In3Au4MgSr2 (P-4m2)
functional: DFT (r2SCAN)
states at the Fermi level per eV per atom of its element (Sr 4d): 0.67
states at the Fermi level per eV per atom of its element (Au 5d): 0.094
states at the Fermi level per eV per atom of its element (In 5s): 0.060
states at the Fermi level per eV per atom of its element (In 5p): 0.83